LaZrN2 (space group R-3m) by rev-vdW-DF2 => cell volume (hexagonal axes, 12 atoms) 176.0 Å³
cubic YMnNi₄ (space group F4̄3m) by r2SCAN => unit cell volume (24 atoms) 327.2 Å³
rhombohedral TlYTe₂ (space group R3̄m) by r2SCAN+rVV10 => unit-cell volume (hexagonal axes) 409.3 Å³, number of atoms in the cell 12
PbFCl-type calcium chloride fluoride by r2SCAN => volume of the conventional unit cell 102.8 Å³, number of formula units Z 2, volume per atom 17.13 Å³
orthorhombic Ba₂GdHg₁₀Zn (space group Immm) by PBE+U => unit-cell volume 781.5 Å³, number of formula units Z 2
orthorhombic K₂Na₂MgZn₃P₄ (space group Fmm2) by PET-OMAD-S (machine-learned potential) => unit cell volume 1012 Å³, number of atoms in the cell 48, volume per atom 21.08 Å³
monoclinic La₃Te₄ (space group C2/m) by r2SCAN => unit-cell volume 550.5 Å³, number of formula units Z 2
orthorhombic CsBiZnTe₃ (space group Cmcm) by r2SCAN+rVV10 => cell volume (24 atoms) 871.9 Å³
AgZn2AlTe4 (space group I-42m) by r2SCAN+rVV10 => cell volume 467.7 Å³, number of atoms in the cell 16
cubic NiRuAl₂ (space group Fm3̄m) by PET-OMAD-S (machine-learned potential) => unit cell volume (Z = 4) 198.5 Å³
MgCuTe2 (space group Amm2) by PBEsol => unit-cell volume 188.5 Å³, number of formula units Z 2
triclinic Ag₄₀Au₁₅Al (space group P1) by PBEsol => cell volume V 936.3 Å³, number of formula units Z 1
rhombohedral NbB₂ (niobium diboride) (space group R3̄m) by r2SCAN+rVV10 => volume of the unit cell (hexagonal axes) 94.74 Å³, number of atoms in the cell 9
hexagonal TaSi₂N₄ (space group P6̄m2) by r2SCAN+rVV10 => unit cell volume 78.61 Å³, number of atoms in the cell 7, volume per atom 11.23 Å³
tetragonal FePtP (space group P4/nmm) by rev-vdW-DF2 => cell volume (Z = 2) 77.02 Å³, volume per atom 12.84 Å³
tetragonal lanthanum vanadate (space group I4₁/amd) by r2SCAN => conventional cell volume 364.7 Å³, number of atoms in the cell 24
orthorhombic CaPdGa₂Sn (space group Fmm2) by WC => cell volume (Z = 4) 420.6 Å³, volume per atom 21.03 Å³
tetragonal ZrMoTe₈ (space group P422) by SevenNet-l3i5 (machine-learned potential) => volume of the unit cell (10 atoms) 310.3 Å³, volume per atom 31.03 Å³
Cu3PSSe3 (space group Cm) by PBE0 => unit cell volume 318.7 Å³, number of formula units Z 2, volume per atom 19.92 Å³
tetragonal Cs₂Zr₉Ru₁₂Al₅Sb₂ (space group P4̄m2) by r2SCAN => unit-cell volume (Z = 1) 655.5 Å³
Pt5TlSi (space group P4/mmm) by r2SCAN => cell volume 113.8 Å³, number of formula units Z 1, volume per atom 16.25 Å³
monoclinic SrBiO₂Br (space group P2₁/m) by HSE06 => unit cell volume (Z = 2) 232.9 Å³
monoclinic W₃Ni₂ (space group C2/m) by HSE06 => unit cell volume (10 atoms) 135.9 Å³, volume per atom 13.59 Å³
orthorhombic MoAg (space group Pmma) by r2SCAN => unit cell volume (4 atoms) 64.88 Å³